{"compound": "ZnMnSe₂", "space_group": "P3̄m1, No. 164", "method": "PET-OMat-S (machine-learned potential)", "unit cell volume (Z = 1) [Å³]": 79.42}
{"compound": "CuPd₂Cr", "space_group": "Fmmm, No. 69", "method": "PBEsol", "remark": "doubtful: it relaxed to a cell whose proportions differ from the given one's by over 8%", "unit cell volume (Z = 4) [Å³]": 216.1}
{"compound": "Al₄NPAs₂", "space_group": "I4̄2m, No. 121", "method": "r²SCAN0", "unit cell volume (16 atoms) [Å³]": 289.2}
{"compound": "molybdenite (molybdenum disulfide)", "space_group": "P6₃/mmc, No. 194", "method": "rev-vdW-DF2", "unit cell volume [Å³]": 107.7, "number of atoms in the cell": 6}
{"compound": "Ti2NbVO8", "space_group": "C222", "method": "MACE-MPA-0 (machine-learned potential)", "unit cell volume [Å³]": 297.1, "number of atoms in the cell": 24}
{"compound": "Zn₂RhV₅", "space_group": "P4̄m2, No. 115", "method": "PBEsol", "unit cell volume [Å³]": 103.9, "number of atoms in the cell": 8}
{"compound": "LiRhAl2", "space_group": "Fm-3m", "method": "PBE", "unit cell volume (Z = 4) [Å³]": 219.7}
{"compound": "CuIr", "space_group": "P4/nmm, No. 129", "method": "PET-OMat-S (machine-learned potential)", "unit cell volume [Å³]": 53.36, "number of atoms in the cell": 4, "volume per atom [Å³]": 13.34}